Computed values

| formula | functional | remark | result |
|---|---|---|---|
| Os3Bi on amorphous ZrO2 | r²SCAN | a learned potential made the glass | work function of the parted electrode 4.022 eV; unrelaxed work of separation 0.340 J/m² |
| InPb/a-ZrO₂ interface | r²SCAN | a learned potential made the glass | work function of the parted electrode 3.841 eV; unrelaxed work of separation 0.302 J/m² |
| Mo₃Sr/a-HfO₂ interface | r²SCAN | a learned potential made the glass | work function of the parted electrode 2.699 eV; unrelaxed work of separation 2.475 J/m² |
| Ta₃Ru/a-ZrO₂ interface | r²SCAN | a learned potential made the glass | work function of the parted electrode 4.04 eV; unrelaxed work of separation 3.41 J/m² |
| Tc/a-HfSiO₄ interface | r²SCAN | a learned potential made the glass | work function of the parted electrode 4.17 eV; unrelaxed work of separation 1.62 J/m² |
| crystalline Ta/a-Al₂O₃ interface, interfacial oxygen 2 nm⁻² | r²SCAN | a learned potential made the glass | work function of the parted electrode 4.692 eV; unrelaxed work of separation 2.868 J/m² |
| crystalline NbPt/a-Al₂O₃ interface, interfacial oxygen 2 nm⁻² | r²SCAN | a learned potential made the glass | work function of the parted electrode 4.817 eV; unrelaxed work of separation 2.675 J/m² |
| Pb₃Pd/a-HfO₂ interface | r²SCAN | a learned potential made the glass | work function of the parted electrode 3.928 eV; unrelaxed work of separation 0.257 J/m² |
| largely disordered TiZr on amorphous HfO2 with 4.5 O/nm² between them | r²SCAN | a learned potential made the glass | work function of the parted electrode 3.646 eV |
| crystalline HfAlC₂/a-HfO₂ interface, interfacial oxygen 2 nm⁻² | r²SCAN | a learned potential made the glass | work function of the parted electrode 4.668 eV; unrelaxed work of separation 3.845 J/m² |
| crystalline Zr₃NbC₄/a-ZrO₂ interface, interfacial oxygen 2 nm⁻² | r²SCAN | a learned potential made the glass | work function of the parted electrode 4.568 eV; unrelaxed work of separation 4.011 J/m² |
| crystalline MoN/a-HfO₂ interface, interfacial oxygen 7 nm⁻² | r²SCAN | a learned potential made the glass | work function of the parted electrode 6.252 eV |
| HfTa/a-ZrO₂ interface | r²SCAN | a learned potential made the glass | work function of the parted electrode 3.67 eV; unrelaxed work of separation 4.20 J/m² |
| In₃Ta/a-HfO₂ interface | r²SCAN | a learned potential made the glass | work function of the parted electrode 4.071 eV; unrelaxed work of separation 0.648 J/m² |